Within r²SCAN, a Ta contact on 4H-SiC(000-1) is found to have an energy per unit interface area of 0.95 J/m2. N-type carriers in La3SbO7 [Cmcm] was studied in r2SCAN + SOC, where its maximum power factor divided by relaxation time at 300 K equals 3.3 ×10¹⁰ W/(m K² s), its maximum power factor divided by relaxation time at 600 K equals 8.7 ×10¹⁰ W/(m K² s) and its maximum power factor divided by relaxation time at 900 K equals 15 ×10¹⁰ W/(m K² s). Within r2SCAN+rVV10, PrDyYb2S6 [P21/m] is found to have a bulk resistivity times mean free path along the axis where the product is largest of 246 ×10⁻¹⁶ Ω m². Within r²SCAN, TaPd6Au [P4/mmm] is found to have a V_zz at the Ta nucleus of -4.05 ×10²¹ V/m², a quadrupole asymmetry parameter for tantalum of 0.00, a size of the Ta NMR quadrupolar coupling C_Q of 310 MHz and a highest Ta NQR frequency of 66.5 MHz.